According to PW91, rutile PdO₂ has a cell volume of 66.84 Å³ and a number of atoms in the cell of 6.
At the r2SCAN+rVV10 level, MgSnBi₂ [I4̄2d] shows a volume of the unit cell of 593.9 Å³ and a number of formula units Z of 4.
At the AM05 level, CsCl-type TiAl shows a unit cell volume of 31.42 Å³, a number of formula units Z of 1 and a volume per atom of 15.71 Å³.
At the SG4 level, TiAu₄Zn₃ [P4/mmm] shows a cell volume V (Z = 1) of 125.1 Å³ and a volume per atom of 15.64 Å³.
At the DFT (PBEsol) level, NbPd [P4/mmm] shows a unit cell volume of 31.42 Å³ and a number of formula units Z of 1.
At the r2SCAN meta-GGA level, NaGeSb [R3m] shows a conventional cell volume (hexagonal axes, 9 atoms) of 249.8 Å³ and a volume per atom of 27.75 Å³.
According to MACE-MPA-0 (machine-learned potential), W₁₇O₄₇ [P2/m] has a unit cell volume (64 atoms) of 922.8 Å³.
At the rMS-RPBEl level, HfPdRuGa [F-43m] shows a unit cell volume (Z = 4) of 249.4 Å³.
According to MS1, Nb₄RuAlC₂ [P6̄m2] has a cell volume (Z = 1) of 112.9 Å³.
According to OFR2, Nb₂PtSi₂ [Immm] has a unit cell volume of 151.3 Å³ and a number of formula units Z of 2.
According to DFT (PBEsol), TaNi₅ [P1̄] has a unit cell volume (6 atoms) of 68.34 Å³.
At the MACE-MPA-0 (machine-learned potential) level, Ba₂SnAsBi [Cmc2₁] shows a conventional cell volume of 761.2 Å³ and a number of formula units Z of 4.